{"compound": "Ti7Fe13O30", "space_group": "P1, No. 1", "method": "DFT-HSE06", "magnitude of the largest Fe magnetic moment within atomic spheres [μ_B]": 3.95, "magnitude of the largest O magnetic moment within atomic spheres [μ_B]": 0.15}
{"compound": "Sn2CrF6", "space_group": "P-1, No. 2", "method": "DFT-HSE06", "magnitude of the largest Cr magnetic moment within atomic spheres [μ_B]": 3.04}
{"compound": "suzukiite (VBaSi2O7)", "method": "DFT-HSE06", "magnitude of the largest V magnetic moment within atomic spheres [μ_B]": 0.71, "magnitude of the largest O magnetic moment within atomic spheres [μ_B]": 0.10}
{"compound": "SrFe2IrO8", "space_group": "P-1, No. 2", "method": "DFT-HSE06", "magnitude of the largest Fe magnetic moment within atomic spheres [μ_B]": 3.85, "magnitude of the largest Ir magnetic moment within atomic spheres [μ_B]": 1.10}